Computed values

At the HSE level, TiPt4Al3 in P4/mmm shows a formation enthalpy of -1.10 eV/atom.
According to AM05, rhombohedral AgBPt2 in R3m has a formation enthalpy of -0.10 eV/atom.